Simulation summary

According to r2SCAN+U, monoclinic FeTeO3F (space group P21/c, No. 14) has an elastic constant (C11) of 87.7 GPa, an elastic constant (C12) of 35.0 GPa, an elastic constant (C13) of 50.7 GPa, an elastic constant (C22) of 95.5 GPa, an elastic constant (C23) of 56.8 GPa and an elastic constant (C33) of 206 GPa. According to r2SCAN+rVV10, monoclinic CrMn4Te8 (space group C2/m, No. 12) has an elastic constant (C46) of -5.4 GPa. At the r2SCAN level, MgAg4Bi (space group F-43m) shows an elastic constant (C11) of 101 GPa, an elastic constant (C12) of 66.8 GPa and an elastic constant (C44) of 25.5 GPa. At the r2SCAN level, orthorhombic CuRh4Hf3 (space group Pmmm, No. 47) shows an elastic constant (C11) of 298 GPa, an elastic constant (C12) of 176 GPa, an elastic constant (C13) of 156 GPa, an elastic constant (C22) of 266 GPa, an elastic constant (C23) of 147 GPa and an elastic constant (C33) of 277 GPa. According to r2SCAN+rVV10, KInP (space group C2/m) has an elastic constant (C11) of 78.7 GPa, an elastic constant (C12) of 12.6 GPa, an elastic constant (C13) of 20.1 GPa, an elastic constant (C22) of 66.2 GPa, an elastic constant (C23) of 18.9 GPa and an elastic constant (C33) of 48.2 GPa. At the r2SCAN+rVV10 level, C15H13BrN2 (space group P-1) shows an elastic constant (C45) of 1.9 GPa, an elastic constant (C46) of 0.6 GPa and an elastic constant (C56) of 1.1 GPa. At the r2SCAN level, Pd13Ge2 (space group P-1) shows an elastic constant (C45) of 4.7 GPa, an elastic constant (C46) of 11.6 GPa and an elastic constant (C56) of -0.5 GPa. At the r2SCAN+rVV10 level, monoclinic AcSCl (space group P21/c, No. 14) shows an elastic constant (C11) of 59.2 GPa, an elastic constant (C12) of 17.9 GPa, an elastic constant (C13) of 27.8 GPa, an elastic constant (C22) of 51.5 GPa, an elastic constant (C23) of 19.5 GPa and an elastic constant (C33) of 79.5 GPa. At the r2SCAN level, triclinic IrZr6N (space group P-1, No. 2) shows an elastic constant (C44) of 71.1 GPa, an elastic constant (C55) of 64.2 GPa, an elastic constant (C66) of 35.1 GPa, an elastic constant (C14) of -0.1 GPa, an elastic constant (C15) of 8.8 GPa and an elastic constant (C16) of 12.0 GPa. At the r2SCAN level, tetragonal ZnSr2Si2O7 (space group P-421m, No. 113) shows an elastic constant (C11) of 164 GPa, an elastic constant (C12) of 78.6 GPa, an elastic constant (C13) of 61.1 GPa, an elastic constant (C33) of 153 GPa, an elastic constant (C44) of 43.4 GPa and an elastic constant (C66) of 57.4 GPa. According to r2SCAN, Cu3CrTe2S2 (space group Cmm2) has an elastic constant (C44) of 17.0 GPa, an elastic constant (C55) of 16.7 GPa and an elastic constant (C66) of 21.1 GPa. At the r2SCAN level, monoclinic Y2Ca3Sb3O14 (space group C2/m, No. 12) shows an elastic constant (C46) of 13.3 GPa. At the r2SCAN level, monoclinic AlRh2Ti6 (space group C2/m, No. 12) shows an elastic constant (C11) of 221 GPa, an elastic constant (C12) of 121 GPa, an elastic constant (C13) of 94.8 GPa, an elastic constant (C22) of 182 GPa, an elastic constant (C23) of 101 GPa and an elastic constant (C33) of 222 GPa. At the r2SCAN level, orthorhombic GaNiV2 (space group Immm, No. 71) shows an elastic constant (C11) of 183 GPa, an elastic constant (C12) of 146 GPa, an elastic constant (C13) of 126 GPa, an elastic constant (C22) of 207 GPa, an elastic constant (C23) of 79.6 GPa and an elastic constant (C33) of 294 GPa. According to r2SCAN, triclinic WCaON2 (space group P1, No. 1) has an elastic constant (C11) of 326 GPa, an elastic constant (C12) of 123 GPa, an elastic constant (C13) of 89.4 GPa, an elastic constant (C22) of 296 GPa, an elastic constant (C23) of 77.3 GPa and an elastic constant (C33) of 260 GPa. At the r2SCAN+rVV10 level, monoclinic K2C6O4Br2·2H2O (space group P21/c, No. 14) shows an elastic constant (C46) of -0.8 GPa. At the r2SCAN+rVV10 level, monoclinic Hg3Tl2Te4 (space group C2/c, No. 15) shows an elastic constant (C46) of 5.5 GPa. According to r2SCAN+rVV10, orthorhombic BaB2Se4 (space group Cccm, No. 66) has an elastic constant (C11) of 127 GPa, an elastic constant (C12) of 18.5 GPa, an elastic constant (C13) of 17.7 GPa, an elastic constant (C22) of 56.5 GPa, an elastic constant (C23) of 27.3 GPa and an elastic constant (C33) of 54.5 GPa. According to r2SCAN+rVV10, CrGeTe3 (space group R-3) has an elastic constant (C11) of 99.4 GPa, an elastic constant (C12) of 23.8 GPa, an elastic constant (C13) of 12.4 GPa, an elastic constant (C33) of 28.9 GPa, an elastic constant (C44) of 9.5 GPa and an elastic constant (C14) of -0.1 GPa. At the r2SCAN+rVV10 level, HgSn3SbAs (space group P21/m) shows an elastic constant (C44) of 11.9 GPa, an elastic constant (C55) of 10.2 GPa, an elastic constant (C66) of 44.8 GPa, an elastic constant (C15) of -0.6 GPa, an elastic constant (C25) of 2.9 GPa and an elastic constant (C35) of -2.5 GPa. According to r2SCAN, triclinic CaSi2B2O8 (space group P-1, No. 2) has an elastic constant (C24) of 11.0 GPa, an elastic constant (C25) of -1.4 GPa, an elastic constant (C26) of -3.1 GPa, an elastic constant (C34) of -56.7 GPa, an elastic constant (C35) of 18.9 GPa and an elastic constant (C36) of 17.5 GPa. According to r2SCAN, In7GeIrO8 (space group F-43m) has an elastic constant (C11) of 240 GPa, an elastic constant (C12) of 80.3 GPa and an elastic constant (C44) of 39.2 GPa. At the r2SCAN level, monoclinic SnBeAsP (space group Cc, No. 9) shows an elastic constant (C46) of 0.2 GPa. At the r2SCAN level, monoclinic Sc5SeS5 (space group C2/m, No. 12) shows an elastic constant (C44) of 40.7 GPa, an elastic constant (C55) of 69.9 GPa, an elastic constant (C66) of 42.1 GPa, an elastic constant (C15) of -16.1 GPa, an elastic constant (C25) of 1.7 GPa and an elastic constant (C35) of 21.3 GPa. According to r2SCAN+U+rVV10, C5H6N2NiO6 (space group P-1) has an elastic constant (C24) of -12.1 GPa, an elastic constant (C25) of -10.3 GPa, an elastic constant (C26) of 2.8 GPa, an elastic constant (C34) of -59.5 GPa, an elastic constant (C35) of -25.2 GPa and an elastic constant (C36) of 5.5 GPa. According to r2SCAN+rVV10, monoclinic Ni2NbTe2Se (space group P21/m, No. 11) has an elastic constant (C46) of 11.2 GPa. At the r2SCAN level, Ho3CrB7 (space group Cmcm) shows an elastic constant (C11) of 354 GPa, an elastic constant (C12) of 81.1 GPa, an elastic constant (C13) of 65.6 GPa, an elastic constant (C22) of 336 GPa, an elastic constant (C23) of 82.5 GPa and an elastic constant (C33) of 400 GPa. At the r2SCAN+rVV10 level, triclinic C20H16N4O16Yb2 (space group P-1, No. 2) shows an elastic constant (C24) of 6.5 GPa, an elastic constant (C25) of -2.4 GPa, an elastic constant (C26) of -3.9 GPa, an elastic constant (C34) of 7.8 GPa, an elastic constant (C35) of 4.2 GPa and an elastic constant (C36) of -1.5 GPa. According to r2SCAN+U and HSE06, monoclinic PtMnSbO6 (space group Pc, No. 7) has an elastic constant (C44) of 104 GPa, an elastic constant (C55) of 103 GPa, an elastic constant (C66) of 147 GPa, an elastic constant (C15) of 3.0 GPa, an elastic constant (C25) of 2.3 GPa and an elastic constant (C35) of -3.7 GPa. At the r2SCAN+rVV10 level, monoclinic C6H6N2O4S (space group P21, No. 4) shows an elastic constant (C44) of 5.1 GPa, an elastic constant (C55) of 14.3 GPa, an elastic constant (C66) of 7.2 GPa, an elastic constant (C15) of 2.4 GPa, an elastic constant (C25) of 0.5 GPa and an elastic constant (C35) of 6.5 GPa. At the r2SCAN level, rhombohedral Zr2GeSb (space group R-3m, No. 166) shows an elastic constant (C11) of 173 GPa, an elastic constant (C12) of 57.0 GPa, an elastic constant (C13) of 83.3 GPa, an elastic constant (C33) of 160 GPa, an elastic constant (C44) of 85.4 GPa and an elastic constant (C14) of 33.4 GPa. According to r2SCAN, MnWN2 (space group Pbcm) has an elastic constant (C44) of 70.8 GPa, an elastic constant (C55) of 61.6 GPa and an elastic constant (C66) of 190 GPa.